{"formula": "tetragonal AgNi2VS4", "sg": "P-42m", "case": "+2% biaxial strain parallel to (001)", "xc": "PBEsol+DMFT", "largest lasting magnetic moment of any d shell in the paramagnetic regime [μB]": 0.433, "max. d-shell μ_inst [μB]": 1.766, "quasiparticle mass enhancement": 1.907}
{"formula": "CrPt", "sg": "Pmma", "xc": "PBEsol+DMFT", "remark": "not the ground state", "largest lasting magnetic moment of any d shell in the paramagnetic regime [μB]": 0.689, "max. d-shell μ_inst [μB]": 2.223, "quasiparticle mass enhancement": 1.571}
{"formula": "tetragonal Ti2TaSi2", "sg": "P4/mbm", "xc": "PBEsol+DMFT", "largest lasting magnetic moment of any d shell in the paramagnetic regime [μB]": 0.084, "max. d-shell μ_inst [μB]": 1.618, "quasiparticle mass enhancement": 1.088}
{"formula": "cubic NbMnFeAl", "sg": "F-43m", "case": "neutral aluminum antisite on the iron site (Al_Fe), supercell of 32 atoms", "xc": "PBEsol+DMFT", "largest lasting magnetic moment of any d shell in the paramagnetic regime [μB]": 0.855, "max. d-shell μ_inst [μB]": 2.034}
{"formula": "tetragonal HfCoGe2", "sg": "P4/nmm", "xc": "PBEsol+DMFT", "largest lasting magnetic moment of any d shell in the paramagnetic regime [μB]": 0.197, "max. d-shell μ_inst [μB]": 1.407, "quasiparticle mass enhancement": 1.248}
{"formula": "1T-NbTe2", "xc": "PBEsol+DMFT", "largest lasting magnetic moment of any d shell in the paramagnetic regime [μB]": 0.224, "max. d-shell μ_inst [μB]": 1.774, "quasiparticle mass enhancement": 1.155}
{"formula": "hexagonal VNbO4", "sg": "P-6m2", "xc": "PBEsol+DMFT", "largest lasting magnetic moment of any d shell in the paramagnetic regime [μB]": 0.540, "max. d-shell μ_inst [μB]": 1.690}
{"formula": "Mn4Fe2GeSi", "sg": "P-4m2", "case": "at 8 GPa", "xc": "PBEsol+DMFT", "largest lasting magnetic moment of any d shell in the paramagnetic regime [μB]": 2.534, "max. d-shell μ_inst [μB]": 2.919}
{"formula": "rhombohedral Ba2LaRuO6", "sg": "R-3", "xc": "PBEsol+DMFT", "largest lasting magnetic moment of any d shell in the paramagnetic regime [μB]": 2.391, "max. d-shell μ_inst [μB]": 2.705}